hexagonal Sn2In3NiCa3 (space group P-62m, no. 189) / r2SCAN meta-GGA / E_hull: 43 meV atom⁻¹ / cohesive energy Ec: 3.27 eV atom⁻¹ / electronic density of states at the Fermi level N(EF): 0.27 per eV per atom / band value of the electronic specific heat coefficient: 5.85 mJ/(mol K²) / crystallographic density Dx: 5.68 g/cc / spin-orbit-corrected formation energy per atom: -0.541 eV atom⁻¹
tetragonal Ga3In4AgSr2 (space group P-4m2, no. 115) / r2SCAN meta-GGA / E_hull: 34 meV atom⁻¹ / cohesive energy Ec: 2.86 eV atom⁻¹ / electronic density of states at the Fermi level N(EF): 0.27 per eV per atom / band value of the electronic specific heat coefficient: 6.3 mJ/(mol K²) / crystallographic density Dx: 6.36 g/cc
rhombohedral AlZn4Mg2Ba (space group R-3m, no. 166) / r2SCAN meta-GGA / E_hull: 130 meV atom⁻¹ / cohesive energy Ec: 1.96 eV atom⁻¹ / electronic density of states at the Fermi level N(EF): 0.42 per eV per atom / band value of the electronic specific heat coefficient: 7.92 mJ/(mol K²) / crystallographic density Dx: 4.51 g/cc
orthorhombic Au5Pd6Sb (space group Immm, no. 71) / r2SCAN meta-GGA / E_hull: 0.0 meV atom⁻¹ / cohesive energy Ec: 3.90 eV atom⁻¹ / electronic density of states at the Fermi level N(EF): 0.27 per eV per atom / band value of the electronic specific heat coefficient: 7.7 mJ/(mol K²) / crystallographic density Dx: 14.64 g/cc / spin-orbit-corrected formation energy per atom: -0.216 eV atom⁻¹
rhombohedral InCu2PdSc4 (space group R-3m, no. 166) / r2SCAN meta-GGA / E_hull: 34 meV atom⁻¹ / cohesive energy Ec: 4.28 eV atom⁻¹ / electronic density of states at the Fermi level N(EF): 0.74 per eV per atom / band value of the electronic specific heat coefficient: 13.84 mJ/(mol K²) / crystallographic density Dx: 5.89 g/cc
tetragonal In4AuAg3Sr2 (space group P-4m2, no. 115) / r2SCAN meta-GGA / E_hull: 43 meV atom⁻¹ / cohesive energy Ec: 2.92 eV atom⁻¹ / electronic density of states at the Fermi level N(EF): 0.44 per eV per atom / band value of the electronic specific heat coefficient: 10.5 mJ/(mol K²) / crystallographic density Dx: 7.57 g/cc / spin-orbit-corrected formation energy per atom: -0.405 eV atom⁻¹
Sc4AuInC2 (space group P-6m2) / r2SCAN meta-GGA / E_hull: 61 meV atom⁻¹ / cohesive energy Ec: 5.34 eV atom⁻¹ / electronic density of states at the Fermi level N(EF): 0.38 per eV per atom / band value of the electronic specific heat coefficient: 7.20 mJ/(mol K²) / crystallographic density Dx: 6.07 g/cc / spin-orbit-corrected formation energy per atom: -0.694 eV atom⁻¹
orthorhombic ordered Zr0.25Ti0.75 (space group Pmm2, no. 25) / r2SCAN meta-GGA / E_hull: 71 meV atom⁻¹ / cohesive energy Ec: 4.86 eV atom⁻¹ / electronic density of states at the Fermi level N(EF): 0.88 per eV per atom / band value of the electronic specific heat coefficient: 2.08 mJ/(mol K²) / crystallographic density Dx: 5.16 g/cc
monoclinic ordered FeTe1.5Se0.5 (space group Pm, no. 6) / r2SCAN meta-GGA / E_hull: 85 meV atom⁻¹ / cohesive energy Ec: 3.21 eV atom⁻¹ / electronic density of states at the Fermi level N(EF): 0.30 per eV per atom / band value of the electronic specific heat coefficient: 2.16 mJ/(mol K²) / crystallographic density Dx: 6.67 g/cc / spin-orbit-corrected formation energy per atom: -0.093 eV atom⁻¹
tetragonal ZnW4V5 (space group P4/mmm, no. 123) / r2SCAN meta-GGA / E_hull: 34 meV atom⁻¹ / cohesive energy Ec: 5.72 eV atom⁻¹ / electronic density of states at the Fermi level N(EF): 0.72 per eV per atom / band value of the electronic specific heat coefficient: 17.1 mJ/(mol K²) / crystallographic density Dx: 12.24 g/cc / spin-orbit-corrected formation energy per atom: -0.043 eV atom⁻¹
orthorhombic Al5MoTi6 (space group Cmmm, no. 65) / r2SCAN meta-GGA / E_hull: 66 meV atom⁻¹ / cohesive energy Ec: 4.67 eV atom⁻¹ / electronic density of states at the Fermi level N(EF): 0.79 per eV per atom / band value of the electronic specific heat coefficient: 22.4 mJ/(mol K²) / crystallographic density Dx: 4.49 g/cc
monoclinic BiInBa2Sb (space group P21/m, no. 11) / r2SCAN+rVV10 / E_hull: 55 meV atom⁻¹ / cohesive energy Ec: 3.43 eV atom⁻¹ / electronic density of states at the Fermi level N(EF): 0.18 per eV per atom / band value of the electronic specific heat coefficient: 2.10 mJ/(mol K²) / crystallographic density Dx: 6.11 g/cc / spin-orbit-corrected formation energy per atom: -0.940 eV atom⁻¹
tetragonal GaPt5Ti (space group P4/mmm, no. 123) / r2SCAN meta-GGA / E_hull: 0.0 meV atom⁻¹ / cohesive energy Ec: 5.93 eV atom⁻¹ / electronic density of states at the Fermi level N(EF): 0.34 per eV per atom / band value of the electronic specific heat coefficient: 5.60 mJ/(mol K²) / crystallographic density Dx: 16.53 g/cc / spin-orbit-corrected formation energy per atom: -0.762 eV atom⁻¹
orthorhombic Mg4Sr3Si4 (space group Immm, no. 71) / r2SCAN meta-GGA / E_hull: 17 meV atom⁻¹ / cohesive energy Ec: 3.23 eV atom⁻¹ / electronic density of states at the Fermi level N(EF): 0.08 per eV per atom / band value of the electronic specific heat coefficient: 2.2 mJ/(mol K²) / crystallographic density Dx: 3.00 g/cc
cubic GaPtNiHf (space group F-43m, no. 216) / r2SCAN meta-GGA / E_hull: 114 meV atom⁻¹ / cohesive energy Ec: 5.61 eV atom⁻¹ / electronic density of states at the Fermi level N(EF): 0.57 per eV per atom / band value of the electronic specific heat coefficient: 5.40 mJ/(mol K²) / crystallographic density Dx: 13.68 g/cc / spin-orbit-corrected formation energy per atom: -0.724 eV atom⁻¹
Y4InTe2 (space group Cmcm) / r2SCAN+rVV10 / E_hull: 109 meV atom⁻¹ / cohesive energy Ec: 4.60 eV atom⁻¹ / electronic density of states at the Fermi level N(EF): 0.61 per eV per atom / band value of the electronic specific heat coefficient: 10.08 mJ/(mol K²) / crystallographic density Dx: 5.67 g/cc / spin-orbit-corrected formation energy per atom: -1.019 eV atom⁻¹
tetragonal AlIr2HfLa (space group I-4m2, no. 119) / r2SCAN meta-GGA / E_hull: 10 meV atom⁻¹ / cohesive energy Ec: 6.57 eV atom⁻¹ / electronic density of states at the Fermi level N(EF): 0.65 per eV per atom / band value of the electronic specific heat coefficient: 7.60 mJ/(mol K²) / crystallographic density Dx: 11.74 g/cc / spin-orbit-corrected formation energy per atom: -0.942 eV atom⁻¹
tetragonal Ag3K4Cl10 (space group I4/mmm, no. 139) / r2SCAN+rVV10 / E_hull: 11 meV atom⁻¹ / cohesive energy Ec: 2.98 eV atom⁻¹ / electronic density of states at the Fermi level N(EF): 0.25 per eV per atom / band value of the electronic specific heat coefficient: 10.0 mJ/(mol K²) / crystallographic density Dx: 3.11 g/cc
CaNi3P2 (space group C2/m) / r2SCAN meta-GGA / E_hull: 10 meV atom⁻¹ / cohesive energy Ec: 4.63 eV atom⁻¹ / electronic density of states at the Fermi level N(EF): 0.54 per eV per atom / band value of the electronic specific heat coefficient: 7.56 mJ/(mol K²) / crystallographic density Dx: 5.75 g/cc
Nb12Zn3Sn (space group Pmmm) / r2SCAN meta-GGA / E_hull: 68 meV atom⁻¹ / cohesive energy Ec: 5.36 eV atom⁻¹ / electronic density of states at the Fermi level N(EF): 1.06 per eV per atom / band value of the electronic specific heat coefficient: 39.8 mJ/(mol K²) / crystallographic density Dx: 8.49 g/cc / spin-orbit-corrected formation energy per atom: -0.061 eV atom⁻¹
hexagonal Ga9Ni2Ba (space group P6/mmm, no. 191) / r2SCAN meta-GGA / E_hull: 73 meV atom⁻¹ / cohesive energy Ec: 3.40 eV atom⁻¹ / electronic density of states at the Fermi level N(EF): 0.34 per eV per atom / band value of the electronic specific heat coefficient: 9.7 mJ/(mol K²) / crystallographic density Dx: 6.79 g/cc
monoclinic Cr3Tl2S6 (space group C2/m, no. 12) / r2SCAN meta-GGA / E_hull: 14 meV atom⁻¹ / cohesive energy Ec: 3.80 eV atom⁻¹ / electronic density of states at the Fermi level N(EF): 0.15 per eV per atom / band value of the electronic specific heat coefficient: 3.7 mJ/(mol K²) / crystallographic density Dx: 5.36 g/cc / spin-orbit-corrected formation energy per atom: -0.829 eV atom⁻¹
cubic Fe6La12Ge (space group Im-3, no. 204) / r2SCAN meta-GGA / E_hull: 191 meV atom⁻¹ / cohesive energy Ec: 4.09 eV atom⁻¹ / electronic density of states at the Fermi level N(EF): 1.00 per eV per atom / band value of the electronic specific heat coefficient: 44.8 mJ/(mol K²) / crystallographic density Dx: 6.43 g/cc
tetragonal AuZrHf2N (space group P4/mmm, no. 123) / r2SCAN meta-GGA / E_hull: 103 meV atom⁻¹ / cohesive energy Ec: 6.35 eV atom⁻¹ / electronic density of states at the Fermi level N(EF): 0.50 per eV per atom / band value of the electronic specific heat coefficient: 5.90 mJ/(mol K²) / crystallographic density Dx: 12.8 g/cc / spin-orbit-corrected formation energy per atom: -1.046 eV atom⁻¹